Simulation summary

With r2SCAN+U, we obtain for Mn9(PO4)8 (P-1) a computed bandgap energy of 0.32 eV. Calculations on CsKAs (P6_3/mmc) with DD-RSH-CAM with spin-orbit coupling yield a computed bandgap energy of 0.89 eV. With r2SCAN, we obtain for Al2SiSe (I-42d) a computed bandgap energy of 1.46 eV. Calculations on CsNaCdS2 (I-4m2) with TPSS yield a computed bandgap energy of 1.86 eV. With HSE06, we obtain for PbZrSi2O7 (C2) a computed bandgap energy of 4.97 eV. Calculations on anti-Ruddlesden-Popper Ca4P2O with HSE06 yield a computed bandgap energy of 2.04 eV. Calculations on Y2TiNbGe2 (P-4m2) (on the lattice of Sc2TiNbGe2) with HSE06 yield a computed bandgap energy of 0.00 eV. Calculations on RuPtCuAl3 (Pmm2) with PBEsol+SOC yield a computed bandgap energy of 0.00 eV.